Calculated properties

1. Sr7Ir4O15 in P2_1, No. 4: r²SCAN theoretical non-polar reference's band gap 0.29 eV